DFT results

1. K2AgF3 [P-3m1, #164]: HSE06 cell volume 107.6 Å³, number of atoms in the cell 6
2. cubic silicon hexaboride: r2SCAN unit cell volume 70.42 Å³, number of atoms in the cell 7
3. SnMoS4 [Cm, #8]: r2SCAN+rVV10 unit cell volume 246.5 Å³, number of atoms in the cell 12
4. B6AsP3Sb2 [P1, #1]: PBEsol unit cell volume 164.6 Å³, number of formula units Z 1
5. SrIr2Zn [R-3m, #166]: vdW-DF-cx conventional cell volume (hexagonal axes) 263.5 Å³, number of atoms in the cell 12
6. In2Ga3AlN6 [Cm, #8]: AM05 unit cell volume 305.1 Å³, number of atoms in the cell 24
7. TiNiAl2 [P4/mmm, #123]: r2SCAN cell volume V (4 atoms) 55.33 Å³
8. Ca3Tl4Al2 [C2/m, #12]: WC unit cell volume (Z = 2) 459.4 Å³
9. NaVF3 [Imma, #74]: PBEsol unit cell volume 247.8 Å³, number of atoms in the cell 20, volume per atom 12.39 Å³
10. PdBi [P21/c]: PBEsol unit cell volume (16 atoms) 332.8 Å³
11. Cd2Zn2S3Se [Cmm2, #35]: WC unit cell volume 361.2 Å³, number of formula units Z 2, volume per atom 22.57 Å³
12. Ga4N2PAs [P3m1]: PET-OMat-S (machine-learned potential) cell volume 133.1 Å³, number of atoms in the cell 8
13. CsLi2F3 [Cmcm, #63]: r2SCAN volume of the conventional unit cell 389.3 Å³, number of atoms in the cell 24
14. RbO [Immm]: MACE-MPA-0 (machine-learned potential) volume of the conventional unit cell (8 atoms) 184.9 Å³
15. ordered ZnS0.4Se0.2Te0.4 [C2221, #20]: MACE-MPA-0 (machine-learned potential) conventional cell volume 981.2 Å³, number of atoms in the cell 40
16. NaCaLaI6 [P312, #149]: PET-MAD-S 1.6 (machine-learned potential) conventional cell volume 378.9 Å³, number of atoms in the cell 9